Simulation summary

Task: estimate the r²SCAN+U result for monoclinic cupric iodate (Cu(IO₃)₂) [P2₁].
Answer: net spin moment 0.00 μB per atom

Q: What does r²SCAN give for the Mössbauer hyperfine parameters of 121Sb in tetragonal AcCdSbO [P4/nmm]?
A: The isomeric shift of Sb referred to InSb is 0.46 mm/s, the quadrupole coupling eQV_zz at the Sb site is -3.45 mm/s, the antimony electric field gradient (V_zz) is 7.86 ×10²¹ V/m² and the asymmetry parameter of the electric field gradient at Sb is 0.00.

Task: estimate the HSE result for NpB12H12 [P1].
Answer: calculated direct band gap 1.69 eV

Q: What does r²SCAN give for rhombohedral bismuth orthoborate (BiBO₃) [R3m]?
A: The bismuth electric field gradient (V_zz) is -34.3 ×10²¹ V/m², the asymmetry parameter of the electric field gradient at Bi is 0.00, the Bi quadrupolar coupling magnitude is 350 MHz, the highest-frequency Bi NQR line is 58.3 MHz, the boron electric field gradient (V_zz) is 3.22 ×10²¹ V/m² and the asymmetry parameter of the electric field gradient at B is 0.00.

Q: What does HSE06+SOC give for monoclinic OsSbTe [P2₁/c]?
A: The ratio of electrical conductivity to relaxation time along the highest-conductivity axis at 900 K without doping is 0.0030 ×10¹⁸ per Ω m s, the relaxation-time-normalized conductivity at 900 K (undoped, second-highest principal value) is 0.0024 ×10¹⁸ per Ω m s and the smallest eigenvalue of the σ/τ tensor at zero doping and 900 K is 0.0018 ×10¹⁸ per Ω m s.

Task: estimate the r²SCAN+U result for rhombohedral Rb₆PuO₆ [R-3].
Answer: saturation magnetic polarisation J_s 0.083 T

Q: What does r²SCAN+rVV10 give for monoclinic C₃H₆O₂ [P2₁/c]?
A: The Pugh's ductility index (B/G) is 2.39, the speed of sound (longitudinal) is 3.64 km s⁻¹, the transverse sound velocity is 1.89 km s⁻¹, the Debye sound velocity v_D is 2.11 km s⁻¹, the T_D is 312 K and the minimal lattice thermal conductivity (k_min) is 1.0 W/m·K.

Task: estimate the r²SCAN result for hexagonal SrLaNi₈B₂ [P6/mmm].
Answer: interband imaginary permittivity ε″ at 0.5 eV 62, interband imaginary permittivity ε″ at 0.75 eV 50, interband imaginary permittivity ε″ at 1 eV 52, interband imaginary permittivity ε″ at 1.25 eV 35, interband imaginary permittivity ε″ at 1.5 eV 24 and interband imaginary permittivity ε″ at 2 eV 25

Task: estimate the r²SCAN+rVV10 result for triclinic AgNiPS₄ [P1].
Answer: formation enthalpy -0.32 eV per atom

Task: estimate the r²SCAN result for trigonal Cd₅MgSTe₅ [P3m1] (remark: doubtful).
Answer: orientation-averaged phonon thermal conductivity at 300 K 3.350 W/m·K, κ_L (⊥ c, 300 K) 3.755 W/m·K and mean phonon thermal conductivity κ_ph at 300 K, excluding phonon-isotope scattering 3.390 W/m·K

Task: estimate the r²SCAN result for monoclinic Ba₂LaZrO₆ [C2/m].
Answer: lowest ω_opt(Γ) (< 0 if imaginary) 61.61 1/cm

Task: estimate the HSE result for monoclinic CrAsTe₄ [P2/m].
Answer: calculated E_gap 0.00 eV